Crystal & Space group & Theory & Remark & Result \\
\hline
rhombohedral Ti3PtN & R-3c & r2SCAN meta-GGA & - & interband imaginary permittivity ε″ at 0.5 eV 46; interband imaginary permittivity ε″ at 0.75 eV 45; interband imaginary permittivity ε″ at 1 eV 39; interband imaginary permittivity ε″ at 1.25 eV 34; interband imaginary permittivity ε″ at 1.5 eV 25; interband imaginary permittivity ε″ at 2 eV 18 \\
triclinic SrAg2SnSeS3 & P1 & r²SCAN+rVV10 and r²SCAN & signs depend on the cell's orientation & d31 coefficient 2.0 pC/N; d32 coefficient 3.9 pC/N; d33 coefficient -6.9 pC/N; d34 coefficient -1.9 pC/N; d35 coefficient 10.6 pC/N; d36 coefficient 12.5 pC/N \\
orthorhombic ZrMo3B2C2 & Amm2 & r2SCAN meta-GGA & - & density of states at the Fermi level 0.32 per eV per atom \\
orthorhombic NbInSb & Fddd & r2SCAN meta-GGA & - & unscreened free-carrier plasma energy ħω_p 2.17 eV; smallest principal Drude plasma energy ħω_p 1.77 eV; first (lowest) plasmon energy 15.27 eV; solar absorptance of an opaque sample 48 %; visible light transmittance of a 10 nm film 18 %; energy width ΔE of the hyperbolic window 0.00 eV \\